{"formula": "barium trisulfide", "sg": "P-421m, tetragonal", "case": "N(S) defect, Wyckoff position 4e (0.18, 0.68, 0.48), at the chemical potential limit most favorable to the defect", "xc": "r2SCAN+rVV10 with HSE06 band edges", "formation energy (E_F = E_g/2) [eV]": 2.90}
{"formula": "Ba2TbInSe5", "sg": "Cmc21, orthorhombic", "xc": "r2SCAN+rVV10", "4p-projected electron count per Se site in the occupied bands": 4.9, "centre of gravity of the occupied Se 4p states with respect to the top of the valence band [eV]": -1.59}
{"formula": "Na2Mn2OSe2", "sg": "I4/mmm, tetragonal", "xc": "DFT-r2SCAN", "energy above hull (E_hull) [meV/atom]": 9, "cohesive energy (E_coh) [eV/atom]": 3.75, "mass density [g/cm^3]": 4.25}
{"formula": "SrTaO3", "sg": "Pnma", "case": "at 600 K", "xc": "DFT-r2SCAN", "remark": "metallic, and in good metals electrons carry most of the heat; the lattice part leaves out scattering by electrons, so may be too high", "lattice thermal conductivity [W/(m K)]": 3.0, "phonon thermal conductivity of the isotopically pure crystal [W/(m K)]": 3.0, "lattice thermal conductivity including grain-boundary scattering (100 nm grains) [W/(m K)]": 2.9, "lattice thermal diffusivity α_L [mm²/s]": 1.0, "constant-volume heat capacity [MJ/(m³ K)]": 2.99, "heat-capacity-weighted anharmonic phonon linewidth as a percentage of frequency": 4.6}
{"formula": "LaYPdSe3", "sg": "P21/m, monoclinic", "xc": "DFT-r2SCAN", "average QTAIM charge of La [e]": 1.80, "average QTAIM charge of Y [e]": 1.91, "average QTAIM charge of Pd [e]": -0.28, "average QTAIM charge of Se [e]": -1.14}
{"formula": "SbGaS2Se", "sg": "Cmc21, orthorhombic", "xc": "MACE-MPA-0+D3(BJ) (machine-learned potential)", "enthalpy of formation [eV/atom]": -0.50}
{"formula": "SrPt4B", "sg": "P6/mmm, hexagonal", "case": "v(Pt)[0] defect (6-fold site), 36 atoms per supercell", "xc": "MS1", "density of states N(E) averaged over approximately E_F ± 0.4 eV [states/eV per atom]": 0.484}
{"formula": "Ba5Y8Zn4O21", "sg": "I4/m, tetragonal", "xc": "DFT-r2SCAN", "phonon cutoff frequency [cm⁻¹]": 607, "highest LO phonon frequency at Γ [cm⁻¹]": 599, "phonon band centre [cm⁻¹]": 277, "θ_D (from mean phonon frequency) [K]": 532, "largest phonon band gap [cm⁻¹]": 0, "zero-point energy (ZPE) [meV/atom]": 51.6}